Computed values

LiTiO2 (Pmc21) by r2SCAN => daylight transmittance at a film thickness of 10 nm 83 %, LSPR quality factor −ε′/ε″ (λ = 633 nm) 0.35, R at 633 nm 37 %, polarization-dependent reflectance difference (633 nm) 28 points, average interband ε2 from 800 to 2500 nm 12.3, volume-normalized absorption cross-section of a small spherical particle in water, averaged over λ = 700–1350 nm 12.1 μm² per μm³